DFT results

delta-hafnium nitride / optB88-vdW / volume of the unit cell (Z = 4): 93.16 Å³
CsRb2Au3Bi2 intermetallic [R-3m] / MS0 / volume of the unit cell (hexagonal axes): 865.4 Å³ / number of formula units Z: 3
MgZrSb (magnesium zirconium antimonide) [P4/nmm] / HSE06 / volume of the unit cell: 138.5 Å³ / number of atoms in the cell: 6
ZnBe2Te3 [Cc] / optB86b-vdW / volume of the unit cell: 585.4 Å³ / number of atoms in the cell: 24 / volume per atom: 24.39 Å³
SrSb (strontium antimonide) [P6_3/mmc] / PET-MAD-S 1.6 (machine-learned potential) / volume of the unit cell: 147.9 Å³ / number of atoms in the cell: 4
K3GaCl6 (potassium gallium chloride) [Fm-3m] / PBEsol / volume of the unit cell (40 atoms): 1143 Å³
CaCdCu4O6 (calcium cadmium copper oxide) [Pmm2] / PBEsol / volume of the unit cell: 142.4 Å³ / number of formula units Z: 1
Cs2FBr [R-3m] / revPBE+D3(BJ) / volume of the unit cell (hexagonal axes, Z = 3): 456.9 Å³ / volume per atom: 38.08 Å³
GeTi2C2Sn [P3m1] / LDA / volume of the unit cell: 95.75 Å³ / number of formula units Z: 1 / volume per atom: 15.96 Å³
Sr2AlIrSbO3 [P4/nmm] / r2SCAN / volume of the unit cell (Z = 2): 258.1 Å³
LiY [Pm-3m] / r2SCAN / volume of the unit cell (Z = 1): 52.42 Å³
Rb3NbSeTe3 [R3m] / LDA / volume of the unit cell (hexagonal axes, Z = 3): 892.6 Å³ / volume per atom: 37.19 Å³
CrMn3Ge4 (chromium manganese germanide) [R3] / PBE / volume of the unit cell (hexagonal axes): 324.5 Å³ / number of formula units Z: 3 / volume per atom: 13.52 Å³
WHf2SiO8 [Pm] / PBEsol / volume of the unit cell (12 atoms): 131.2 Å³
Zr2SiC [P6_3/mmc] / BEEF-vdW / volume of the unit cell (Z = 2): 129.6 Å³ / volume per atom: 16.20 Å³
Ba3Au4Al4 intermetallic [I-43m] / r2SCAN / volume of the unit cell: 552.9 Å³ / number of atoms in the cell: 22
CsOH·4H2O [P1] / PBE / volume of the unit cell (Z = 1): 185.2 Å³
rocksalt yttrium arsenide / rSCAN / volume of the unit cell: 196.7 Å³ / number of atoms in the cell: 8
HgZn4SeTe4 [Cm] / PBEsol / volume of the unit cell: 558.3 Å³ / number of atoms in the cell: 20
MgAg5Al2 intermetallic [I4/mmm] / r2SCAN / volume of the unit cell: 268.2 Å³ / number of atoms in the cell: 16 / volume per atom: 16.76 Å³
VSnS3Se [P3m1] / r2SCAN+D3(BJ) / volume of the unit cell (Z = 2): 247.6 Å³
HfZr2TiO8 (hafnium zirconium titanium oxide) [Pm] / r2SCAN / volume of the unit cell: 238.8 Å³ / number of formula units Z: 1 / volume per atom: 19.90 Å³
Heusler VMn2Al [Fm-3m] / PBE (remark: doubtful) / volume of the unit cell: 196.3 Å³ / number of formula units Z: 4
Au2Mn [I4/mmm] / MACE-MPA-0 (machine-learned potential) / volume of the unit cell: 103.5 Å³ / number of formula units Z: 2